Calculated properties

TaVGe [Imma], -2.4% uniaxial strain along [100] by r2SCAN => longest Ge bond length in the first coordination shell 2.955 angstrom, strain averaged over the two transverse directions 0.693 %